Calculated properties

CrFeSb₄ (P2/m) was studied in PET-OMat-S (machine-learned potential), where its conventional cell volume equals 129.2 Å³, its number of formula units Z equals 1 and its volume per atom equals 21.53 Å³.

CoNbO₄ (I4₁md) was studied in r²SCAN, where its conventional cell volume (24 atoms) equals 245.0 Å³ and its volume per atom equals 10.21 Å³.

Within r²SCAN, TaNbW₂Se₈ (Pm) is found to have a conventional cell volume of 252.7 Å³ and a number of formula units Z of 1.

Cu6Al5IrTe12 (I-4) was studied in r2SCAN+rVV10, where its conventional cell volume equals 1281 Å³ and its number of atoms in the cell equals 48.

Within GGA-PBEsol, V₅In (Cmmm) is found to have a conventional cell volume of 169.8 Å³ and a number of atoms in the cell of 12.

Lu3SnC (Pm-3m) was studied in HSE, where its conventional cell volume equals 108.1 Å³ and its number of formula units Z equals 1.

Within GGA-PBEsol, Na₂ZnSnO₄ (C222₁) is found to have a conventional cell volume (Z = 4) of 479.4 Å³ and a volume per atom of 14.98 Å³.

NiAu₂ (Cmmm) was studied in PET-OMat-S (machine-learned potential), where its conventional cell volume (Z = 4) equals 186.8 Å³.

LaSnO (P4/nmm) was studied in HSE, where its conventional cell volume equals 139.9 Å³, its number of formula units Z equals 2 and its volume per atom equals 23.31 Å³.

Within TM, Sr₄Sb₂O (I4mm) (remark: doubtful) is found to have a conventional cell volume (14 atoms) of 423.5 Å³.

Within PET-OMAD-S (machine-learned potential), Ga₃AlAs₃N (Pm) is found to have a conventional cell volume (8 atoms) of 154.7 Å³.

Rb3Lu(PO4)2 (P-3m1) was studied in r²SCAN, where its conventional cell volume (14 atoms) equals 222.9 Å³ and its volume per atom equals 15.92 Å³.

BeZn₂CdSe₄ (P4̄2m) was studied in GGA-PBEsol, where its conventional cell volume (Z = 1) equals 177.4 Å³.

Within TM, Mo₆AlSn (Pm3̄) is found to have a conventional cell volume of 126.4 Å³ and a number of formula units Z of 1.

In₃BSb₄ (I4̄2m) was studied in MS-PBEl, where its conventional cell volume (Z = 2) equals 483.6 Å³ and its volume per atom equals 30.23 Å³.

Within rev-vdW-DF2, orthorhombic CaGeO₃ perovskite is found to have a conventional cell volume of 211.0 Å³ and a number of atoms in the cell of 20.

Within GGA-PBEsol, Cu₃Sc₂AlSiSe₈ (P4̄) is found to have a conventional cell volume (15 atoms) of 350.2 Å³.

Within rev-vdW-DF2, Pb2CdBr6 (P-31m) is found to have a conventional cell volume (9 atoms) of 302.7 Å³ and a volume per atom of 33.64 Å³.

PbSnO₃ (Fd3̄m) was studied in LDA, where its conventional cell volume equals 1167 Å³ and its number of atoms in the cell equals 80.

(SF₃)(BF₄) (I23) was studied in r2SCAN+rVV10, where its conventional cell volume equals 1782 Å³ and its number of formula units Z equals 8.

Within r²SCAN, TaRuCoAl (P4mm) is found to have a conventional cell volume (4 atoms) of 55.22 Å³.

Within r²SCAN, ordered Ta₀.₅Nb₀.₅N (P3m1) is found to have a conventional cell volume of 156.7 Å³, a number of atoms in the cell of 12 and a volume per atom of 13.06 Å³.

L10 TiRh was studied in r²SCAN, where its conventional cell volume equals 29.53 Å³ and its number of atoms in the cell equals 2.

WTe2F (R-3m) was studied in r²SCAN, where its conventional cell volume (hexagonal axes) equals 278.7 Å³ and its number of atoms in the cell equals 12.

Y2In2AlN5 (R-3m) was studied in MS-PBEl, where its conventional cell volume (hexagonal axes) equals 381.0 Å³ and its number of formula units Z equals 3.

CdMg₄S₃Te₂ (Imm2) was studied in GGA-PBEsol, where its conventional cell volume equals 534.1 Å³, its number of atoms in the cell equals 20 and its volume per atom equals 26.70 Å³.

Within r²SCAN, L12 Fe₃Ga (Pm3̄m) is found to have a conventional cell volume (4 atoms) of 48.28 Å³ and a volume per atom of 12.07 Å³.

InVO₃ (Ibca) was studied in r2SCAN+U, where its conventional cell volume (Z = 16) equals 940.8 Å³ and its volume per atom equals 11.76 Å³.

Within HSE, LaLuO₃ (R3̄c) is found to have a conventional cell volume (hexagonal axes) of 444.3 Å³ and a number of atoms in the cell of 30.

Within r2SCAN+rVV10, Au₃SbS₃ (R3c) is found to have a conventional cell volume (hexagonal axes) of 923.2 Å³ and a number of atoms in the cell of 42.

Within r²SCAN, 4H-Ge (P6₃/mmc) is found to have a conventional cell volume (8 atoms) of 182.9 Å³ and a volume per atom of 22.86 Å³.

Within r2SCAN+U, MnVO₄ (C2/c) is found to have a conventional cell volume (24 atoms) of 292.1 Å³.